First-principles data

## monazite-type strontium selenate, Sm dopant on a Sr site
r2SCAN with HSE06 band edges results
emission bandwidth at 300 K for hole capture by a center of charge -1: 0.74 eV

## ZnTi(BO3)2 (P21/c), Zn antisite on the Ti site
r2SCAN with HSE06 band edges results
remark: further charges may be stable
spectral width of the emission at T = 300 K (e⁻ capture, initial q = -1): 0.75 eV

## V2O3(SeO3)2 (P21/c), Si dopant on a vanadium site, on the 4e position, fractional coordinates 0.04, 0.17, 0.43
r2SCAN+rVV10 with HSE06 band edges results
remark: further charges may be stable
spectral width of the emission at T = 300 K (e⁻ capture, initial q = 0): 0.66 eV

## zinc silicate phase III, Al dopant on a Si site
r2SCAN with HSE06 band edges results
remark: further charges may be stable
spectral width of the emission at T = 300 K (e⁻ capture, initial q = 0): 0.68 eV

## NbRuSb half-Heusler, Nb monovacancy
r2SCAN with HSE06 band edges results
emission bandwidth at 300 K for hole capture by a center of charge -2: 0.24 eV

## TlNdS2 (R-3m), S monovacancy
r2SCAN+rVV10 with HSE06 band edges results
spectral width of the emission at T = 300 K (e⁻ capture, initial q = +2): 0.35 eV

## wurtzite-stannite Cu2MgSiSe4, Si antisite on the Mg site
hybrid DFT (HSE06) results
spectral width of the emission at T = 300 K (e⁻ capture, initial q = +1): 0.37 eV

## Al2Sn(BO3)2F2 (I41/amd), Sb dopant on a Sn site
r2SCAN with HSE06 band edges results
remark: further charges may be stable
emission bandwidth at 300 K for hole capture by a center of charge 0: 0.85 eV

## Ca2Al2Hf2O9 (Pbcn), Al antisite on the Hf site
r2SCAN with HSE06 band edges results
spectral width of the emission at T = 300 K (e⁻ capture, initial q = 0): 0.75 eV

## MgSiAsP (I212121), Si on Mg's site
r2SCAN with HSE06 band edges results
emission bandwidth at 300 K for hole capture by a center of charge +1: 0.37 eV

## α-bismuth tetratitanate, Ti monovacancy, 8f site, fractional coordinates 0.15, 0.26, 0.02
r2SCAN with HSE06 band edges results
remark: further charges may be stable
spectral width of the emission at T = 300 K (e⁻ capture, initial q = +1): 0.74 eV

## SrCa2Te3 (Immm), Ni dopant on a Ca site
r2SCAN+rVV10 with HSE06 band edges results
spectral width of the emission at T = 300 K (e⁻ capture, initial q = 0): 0.47 eV

## ferroelectric lithium tantalate (R3c), Mo dopant on a Li site
DD-RSH-CAM results
spectral width of the emission at T = 300 K (e⁻ capture, initial q = +4): 0.79 eV

## strontium gallate (P21/c), native Ga interstitial
r2SCAN with HSE06 band edges results
remark: further charges may be stable
emission bandwidth at 300 K for hole capture by a center of charge +1: 0.71 eV

## zincblende magnesium sulfide, Mn dopant on a Mg site
r2SCAN with HSE06 band edges results
spectral width of the emission at T = 300 K (e⁻ capture, initial q = +1): 0.43 eV

## pyrochlore scandium disilicate (Fd-3m), Ce dopant on a Sc site
r2SCAN with HSE06 band edges results
emission bandwidth at 300 K for hole capture by a center of charge 0: 0.69 eV

## β-zinc diphosphide (P21/c), Zn monovacancy, on the 4e position, fractional coordinates 0.08, 0.25, 0.39
hybrid DFT (HSE06) results
remark: further charges may be stable
emission bandwidth at 300 K for hole capture by a center of charge -2: 0.19 eV

## ordered In0.5Al0.5Sb (R3m), native Sb interstitial
r2SCAN+rVV10 with HSE06 band edges results
spectral width of the emission at T = 300 K (e⁻ capture, initial q = 0): 0.19 eV

## rutile titanium dioxide (P42/mnm), Ta dopant on a Ti site
r2SCAN with HSE06 band edges results
remark: further charges may be stable
emission bandwidth at 300 K for hole capture by a center of charge 0: 0.56 eV

## ordered Mg0.5Zn0.5Se (R3m), Fe dopant on a Mg site
r2SCAN+rVV10 with HSE06 band edges results
spectral width of the emission at T = 300 K (e⁻ capture, initial q = +1): 0.28 eV

## ilmenite-type zinc metatitanate, Al dopant on a Zn site
r2SCAN with HSE06 band edges results
remark: further charges may be stable
emission bandwidth at 300 K for hole capture by a center of charge 0: 0.58 eV

## delafossite CuInO2 (R-3m), V on Cu's site
r2SCAN with HSE06 band edges results
remark: further charges may be stable
spectral width of the emission at T = 300 K (e⁻ capture, initial q = +2): 0.36 eV

## o'-P2O5 (Pnma), N on O's site, site 4c at 0.23 0.25 0.01
r2SCAN+rVV10 with HSE06 band edges results
remark: further charges may be stable
spectral width of the emission at T = 300 K (e⁻ capture, initial q = 0): 0.84 eV

## magnesite (MgCO3) (R-3c), interstitial Cu
r2SCAN with HSE06 band edges results
remark: further charges may be stable
emission bandwidth at 300 K for hole capture by a center of charge 0: 0.98 eV